First-principles data

## Sb3Se2 in C2/m, start: HSE06
G0W0@HSE06 results
least direct gap by G0W0 from HSE06: 0.64 eV
excess of the least direct gap over the band gap by G0W0 from HSE06: 0.14 eV

## NbRuPt2 in P4/mmm, Cu substituting for Pt, 12.5% Cu
LDA results
density of states within about 0.4 eV of the Fermi level: 0.536 states/eV per atom